Computed values

cinnabar HgTe in P3121, temperature: 300, bands: hse06, carriers: holes, doping: 19 / strained cells' levels (r²SCAN, without spin-orbit coupling) / holes' deformation potential 2.1 eV
orthorhombic Ag$_{2}$GeTeSe$_{2}$ in Cmc2$_{1}$, #36, temperature: 600, bands: hse06, carriers: holes, doping: 19 / strained cells' levels (r²SCAN, without spin-orbit coupling) / holes' deformation potential 3.1 eV
monoclinic KTl$_{3}$Cu$_{4}$O$_{4}$ in Cm, #8, temperature: 300, bands: hse06, carriers: holes, doping: 19 / strained cells' levels (r²SCAN, without spin-orbit coupling) / holes' deformation potential 1.2 eV
chalcopyrite InGaAs$_{2}$, temperature: 300, bands: hse06, carriers: holes, doping: 19 / strained cells' levels (r²SCAN, without spin-orbit coupling) / holes' deformation potential 1.8 eV
rhombohedral KBiTeSe in R3m, #160, temperature: 900, bands: hse06, carriers: holes, doping: 19 / strained cells' levels (r²SCAN, without spin-orbit coupling) / holes' deformation potential 1.7 eV
orthorhombic Zr$_{3}$N$_{4}$ in Pnma, #62 / strained cells' levels (r²SCAN, without spin-orbit coupling) / holes' deformation potential 2.6 eV
Y3Ag2AuTe6 in P31m, #157, temperature: 900, bands: hse06, carriers: holes, doping: 19 / strained cells' levels (r²SCAN, without spin-orbit coupling) / holes' deformation potential 2.0 eV
monoclinic SrGa$_{2}$P$_{2}$ in P2/m, #10, temperature: 900, bands: hse06, carriers: holes, doping: 19 / strained cells' levels (r²SCAN, without spin-orbit coupling) / holes' deformation potential 1.8 eV